Crystal & Space group & Theory & Remark & Bulk over shear modulus & Longitudinal sound speed [km/s] & Transverse sound speed [km/s] & Mean sound speed [km/s] & Debye temperature [K] & Minimum lattice thermal conductivity [W/(m K)] \\
\hline
(NH$_{3}$OH)$_{2}$TiF$_{6}$·2H$_{2}$O & #14 & r2SCAN+U+rVV10 & - & 2.62 & 4.59 & 2.31 & 2.59 & 382 & 1.3 \\
Y$_{3}$NiIn$_{3}$Sn$_{2}$ & #189 & DFT (r2SCAN) & metallic, and in good metals electrons carry most of the heat & 1.83 & 4.18 & 2.35 & 2.61 & 270 & 0.60 \\
PdRhF$_{6}$ & #14 & DFT (r2SCAN) & - & 2.18 & 3.93 & 2.10 & 2.34 & 300 & 0.84 \\
Sr2MgS3 & Pnma & DFT (r2SCAN) & - & 1.86 & 5.09 & 2.85 & 3.17 & 324 & 0.71 \\
Gd$_{2}$MgGe$_{2}$ & #127 & DFT (r2SCAN) & metallic, and in good metals electrons carry most of the heat & 1.29 & 4.66 & 2.87 & 3.17 & 332 & 0.72 \\
Ba3Mn2S7 & I4/mmm & DFT (r2SCAN) & metallic, and in good metals electrons carry most of the heat & 2.36 & 4.45 & 2.32 & 2.59 & 269 & 0.61 \\
SrSbTeO$_{6}$ & #163 & DFT (r2SCAN) & - & 2.37 & 5.20 & 2.70 & 3.02 & 364 & 0.97 \\
NbAuZn$_{4}$ & #191 & DFT (r2SCAN) & metallic, and in good metals electrons carry most of the heat & 2.62 & 4.39 & 2.21 & 2.48 & 298 & 0.80 \\